{"formula": "Zr5AgBi3", "sg": "P63/mcm", "xc": "r²SCAN", "volume of the unit cell (Z = 2) [Å³]": 406.1, "volume per atom [Å³]": 22.56}